Calculated properties

We ran HSE06+SOC on conduction electrons in CaAg₂O₄ (I4₁/a) and found that its 300 K Seebeck coefficient when doped to 1e+18 carriers per cubic centimeter is -568 μV K⁻¹, its 300 K Seebeck coefficient when doped to 1e+19 carriers per cubic centimeter is -370 μV K⁻¹, its 300 K Seebeck coefficient when doped to 1e+20 carriers per cubic centimeter is -181 μV K⁻¹ and its 300 K Seebeck coefficient when doped to 1e+21 carriers per cubic centimeter is -52 μV K⁻¹.
When electrons in Sr2BiInO6 (P21/c) is calculated with HSE06+SOC, the 300 K Seebeck coefficient when doped to 1e+18 carriers per cubic centimeter is -384 μV K⁻¹, the 300 K Seebeck coefficient when doped to 1e+19 carriers per cubic centimeter is -196 μV K⁻¹ and the 300 K Seebeck coefficient when doped to 1e+20 carriers per cubic centimeter is -60 μV K⁻¹.
We ran HSE06+SOC on free holes in Ag₂In₂Te₃Se (C2) and found that its 300 K Seebeck coefficient when doped to 1e+18 carriers per cubic centimeter is 419 μV K⁻¹, its 300 K Seebeck coefficient when doped to 1e+19 carriers per cubic centimeter is 241 μV K⁻¹, its 300 K Seebeck coefficient when doped to 1e+20 carriers per cubic centimeter is 106 μV K⁻¹ and its 300 K Seebeck coefficient when doped to 1e+21 carriers per cubic centimeter is 32 μV K⁻¹.
When conduction electrons in ThTe₃ (P2₁/m) is calculated with HSE06+SOC, the 300 K Seebeck coefficient when doped to 1e+18 carriers per cubic centimeter is -523 μV K⁻¹, the 300 K Seebeck coefficient when doped to 1e+19 carriers per cubic centimeter is -327 μV K⁻¹, the 300 K Seebeck coefficient when doped to 1e+20 carriers per cubic centimeter is -150 μV K⁻¹ and the 300 K Seebeck coefficient when doped to 1e+21 carriers per cubic centimeter is -45 μV K⁻¹.
When conduction electrons in CoP₂ (P2₁/c) is calculated with r2SCAN+SOC (remark: The undoped crystal's own electrons and holes change the coefficient by 10 μV/K or more up to 10¹⁹ per cm³ at 600 K and up to 10²⁰ at 900 K, and the second set's often at heavier doping and lower temperature too. Those values, of which some even have their sign reversed, hang on the gap, and on giving electrons and holes the same relaxation time. r2SCAN usually makes a gap too narrow. HSE06 gives these bands a gap of 0.77 eV), the 300 K Seebeck coefficient when doped to 1e+18 carriers per cubic centimeter is -721 μV K⁻¹, the 300 K Seebeck coefficient when doped to 1e+19 carriers per cubic centimeter is -523 μV K⁻¹, the 300 K Seebeck coefficient when doped to 1e+20 carriers per cubic centimeter is -325 μV K⁻¹ and the 300 K Seebeck coefficient when doped to 1e+21 carriers per cubic centimeter is -134 μV K⁻¹.
We ran HSE06+SOC on holes in SiAsSe3 (R-3) and found that its 300 K Seebeck coefficient when doped to 1e+18 carriers per cubic centimeter is 504 μV K⁻¹, its 300 K Seebeck coefficient when doped to 1e+19 carriers per cubic centimeter is 306 μV K⁻¹, its 300 K Seebeck coefficient when doped to 1e+20 carriers per cubic centimeter is 119 μV K⁻¹ and its 300 K Seebeck coefficient when doped to 1e+21 carriers per cubic centimeter is 25 μV K⁻¹.
We ran r2SCAN+SOC on free holes in Ba₃ScTe₅ (P6₃/mcm) (remark: The undoped crystal's own electrons and holes change the coefficient by 10 μV/K or more up to 10²⁰ per cm³ at 300 K, up to 10²¹ at 600 K and up to 10²¹ at 900 K, and the second set's often at heavier doping and lower temperature too. Those values, of which some even have their sign reversed, hang on the overlap, and on giving electrons and holes the same relaxation time. r2SCAN can close a real gap. HSE06 gives these bands no gap) and found that its 300 K Seebeck coefficient when doped to 1e+18 carriers per cubic centimeter is -4 μV K⁻¹, its 300 K Seebeck coefficient when doped to 1e+19 carriers per cubic centimeter is -4 μV K⁻¹, its 300 K Seebeck coefficient when doped to 1e+20 carriers per cubic centimeter is 0 μV K⁻¹ and its 300 K Seebeck coefficient when doped to 1e+21 carriers per cubic centimeter is -2 μV K⁻¹.
We ran HSE06+SOC on electrons in ZnInAlSe4 (I-4) and found that its 300 K Seebeck coefficient when doped to 1e+18 carriers per cubic centimeter is -281 μV K⁻¹, its 300 K Seebeck coefficient when doped to 1e+19 carriers per cubic centimeter is -113 μV K⁻¹ and its 300 K Seebeck coefficient when doped to 1e+20 carriers per cubic centimeter is -31 μV K⁻¹.
We ran HSE06+SOC on conduction electrons in Rb₃NaBe₂F₈ (P3̄m1) and found that its 300 K Seebeck coefficient when doped to 1e+18 carriers per cubic centimeter is -410 μV K⁻¹, its 300 K Seebeck coefficient when doped to 1e+19 carriers per cubic centimeter is -218 μV K⁻¹ and its 300 K Seebeck coefficient when doped to 1e+20 carriers per cubic centimeter is -71 μV K⁻¹.
We ran r2SCAN+SOC on holes in delafossite LaCuO2 (R-3m) and found that its 300 K Seebeck coefficient when doped to 1e+18 carriers per cubic centimeter is 807 μV K⁻¹, its 300 K Seebeck coefficient when doped to 1e+19 carriers per cubic centimeter is 610 μV K⁻¹, its 300 K Seebeck coefficient when doped to 1e+20 carriers per cubic centimeter is 415 μV K⁻¹ and its 300 K Seebeck coefficient when doped to 1e+21 carriers per cubic centimeter is 238 μV K⁻¹.
We ran r2SCAN+SOC on holes in alpha-NaFeO2-type SrHfN2 (R-3m) (remark: The undoped crystal's own electrons and holes change the coefficient by 10 μV/K or more up to 10¹⁸ per cm³ at 600 K and up to 10¹⁹ at 900 K, and the second set's often at heavier doping and lower temperature too. Those values, of which some even have their sign reversed, hang on the gap, and on giving electrons and holes the same relaxation time. r2SCAN usually makes a gap too narrow. HSE06 gives these bands a gap of 1.13 eV) and found that its 300 K Seebeck coefficient when doped to 1e+18 carriers per cubic centimeter is 426 μV K⁻¹, its 300 K Seebeck coefficient when doped to 1e+19 carriers per cubic centimeter is 240 μV K⁻¹, its 300 K Seebeck coefficient when doped to 1e+20 carriers per cubic centimeter is 111 μV K⁻¹ and its 300 K Seebeck coefficient when doped to 1e+21 carriers per cubic centimeter is 45 μV K⁻¹.
We ran HSE06+SOC on free holes in SrTi(BO₃)₂ (R3̄) and found that its 300 K Seebeck coefficient when doped to 1e+18 carriers per cubic centimeter is 706 μV K⁻¹, its 300 K Seebeck coefficient when doped to 1e+19 carriers per cubic centimeter is 508 μV K⁻¹, its 300 K Seebeck coefficient when doped to 1e+20 carriers per cubic centimeter is 313 μV K⁻¹ and its 300 K Seebeck coefficient when doped to 1e+21 carriers per cubic centimeter is 144 μV K⁻¹.
When conduction electrons in Si₇C (P4̄3m) is calculated with HSE06+SOC, the 300 K Seebeck coefficient when doped to 1e+18 carriers per cubic centimeter is -288 μV K⁻¹, the 300 K Seebeck coefficient when doped to 1e+19 carriers per cubic centimeter is -125 μV K⁻¹ and the 300 K Seebeck coefficient when doped to 1e+20 carriers per cubic centimeter is -36 μV K⁻¹.
We ran HSE06+SOC on conduction electrons in Ba₂LaSnS₅ (Cmc2₁) and found that its 300 K Seebeck coefficient when doped to 1e+18 carriers per cubic centimeter is 4 μV K⁻¹, its 300 K Seebeck coefficient when doped to 1e+19 carriers per cubic centimeter is 3 μV K⁻¹, its 300 K Seebeck coefficient when doped to 1e+20 carriers per cubic centimeter is 2 μV K⁻¹ and its 300 K Seebeck coefficient when doped to 1e+21 carriers per cubic centimeter is 0 μV K⁻¹.
We ran r2SCAN+SOC on electrons in CsAu2F7 (C2/c) and found that its 300 K Seebeck coefficient when doped to 1e+18 carriers per cubic centimeter is -739 μV K⁻¹, its 300 K Seebeck coefficient when doped to 1e+19 carriers per cubic centimeter is -540 μV K⁻¹, its 300 K Seebeck coefficient when doped to 1e+20 carriers per cubic centimeter is -341 μV K⁻¹ and its 300 K Seebeck coefficient when doped to 1e+21 carriers per cubic centimeter is -136 μV K⁻¹.
We ran r2SCAN+SOC on conduction electrons in Ag₂GaBSe₄ (I4̄) and found that its 300 K Seebeck coefficient when doped to 1e+18 carriers per cubic centimeter is -237 μV K⁻¹, its 300 K Seebeck coefficient when doped to 1e+19 carriers per cubic centimeter is -84 μV K⁻¹ and its 300 K Seebeck coefficient when doped to 1e+20 carriers per cubic centimeter is -23 μV K⁻¹.
We ran HSE06+SOC on free holes in ScWN₃ (R3c) and found that its 300 K Seebeck coefficient when doped to 1e+18 carriers per cubic centimeter is 768 μV K⁻¹, its 300 K Seebeck coefficient when doped to 1e+19 carriers per cubic centimeter is 569 μV K⁻¹, its 300 K Seebeck coefficient when doped to 1e+20 carriers per cubic centimeter is 372 μV K⁻¹ and its 300 K Seebeck coefficient when doped to 1e+21 carriers per cubic centimeter is 183 μV K⁻¹.
When conduction electrons in NaSn(C₂O₄)F·H₂O (P1̄) is calculated with HSE06+SOC, the 300 K Seebeck coefficient when doped to 1e+18 carriers per cubic centimeter is -706 μV K⁻¹, the 300 K Seebeck coefficient when doped to 1e+19 carriers per cubic centimeter is -508 μV K⁻¹, the 300 K Seebeck coefficient when doped to 1e+20 carriers per cubic centimeter is -312 μV K⁻¹ and the 300 K Seebeck coefficient when doped to 1e+21 carriers per cubic centimeter is -129 μV K⁻¹.
We ran r2SCAN+SOC on free holes in cotunnite-type CaH₂ and found that its 300 K Seebeck coefficient when doped to 1e+18 carriers per cubic centimeter is 647 μV K⁻¹, its 300 K Seebeck coefficient when doped to 1e+19 carriers per cubic centimeter is 449 μV K⁻¹, its 300 K Seebeck coefficient when doped to 1e+20 carriers per cubic centimeter is 258 μV K⁻¹ and its 300 K Seebeck coefficient when doped to 1e+21 carriers per cubic centimeter is 97 μV K⁻¹.
We ran HSE06+SOC on conduction electrons in NaCl₃ (Pnma) and found that its 300 K Seebeck coefficient when doped to 1e+18 carriers per cubic centimeter is -723 μV K⁻¹, its 300 K Seebeck coefficient when doped to 1e+19 carriers per cubic centimeter is -524 μV K⁻¹, its 300 K Seebeck coefficient when doped to 1e+20 carriers per cubic centimeter is -329 μV K⁻¹ and its 300 K Seebeck coefficient when doped to 1e+21 carriers per cubic centimeter is -147 μV K⁻¹.
When free holes in langasite-type Sr₃Ga₃TaSi₂O₁₄ is calculated with r2SCAN+SOC (remark: The holes are so heavy that they may hop rather than move in bands, which the calculation assumes), the 300 K Seebeck coefficient when doped to 1e+18 carriers per cubic centimeter is 750 μV K⁻¹, the 300 K Seebeck coefficient when doped to 1e+19 carriers per cubic centimeter is 551 μV K⁻¹, the 300 K Seebeck coefficient when doped to 1e+20 carriers per cubic centimeter is 353 μV K⁻¹ and the 300 K Seebeck coefficient when doped to 1e+21 carriers per cubic centimeter is 153 μV K⁻¹.
We ran HSE06+SOC on holes in YAuGe (P63mc) and found that its 300 K Seebeck coefficient when doped to 1e+18 carriers per cubic centimeter is -30 μV K⁻¹, its 300 K Seebeck coefficient when doped to 1e+19 carriers per cubic centimeter is -29 μV K⁻¹ and its 300 K Seebeck coefficient when doped to 1e+20 carriers per cubic centimeter is -8 μV K⁻¹.
We ran HSE06 on electrons in TbBi (Fm-3m) and found that its 300 K Seebeck coefficient when doped to 1e+18 carriers per cubic centimeter is -5 μV K⁻¹, its 300 K Seebeck coefficient when doped to 1e+19 carriers per cubic centimeter is -5 μV K⁻¹, its 300 K Seebeck coefficient when doped to 1e+20 carriers per cubic centimeter is -5 μV K⁻¹ and its 300 K Seebeck coefficient when doped to 1e+21 carriers per cubic centimeter is -8 μV K⁻¹.
When free holes in β′-Mg₉Si₅ is calculated with r2SCAN+SOC (remark: The undoped crystal's own electrons and holes change the coefficient by 10 μV/K or more up to 10¹⁹ per cm³ at 300 K, up to 10¹⁹ at 600 K and up to 10²⁰ at 900 K, and the second set's often at heavier doping and lower temperature too. Those values, of which some even have their sign reversed, hang on the gap, and on giving electrons and holes the same relaxation time. r2SCAN usually makes a gap too narrow. HSE06 gives these bands a gap of 0.17 eV), the 300 K Seebeck coefficient when doped to 1e+19 carriers per cubic centimeter is 166 μV K⁻¹, the 300 K Seebeck coefficient when doped to 1e+20 carriers per cubic centimeter is 70 μV K⁻¹ and the 300 K Seebeck coefficient when doped to 1e+21 carriers per cubic centimeter is 48 μV K⁻¹.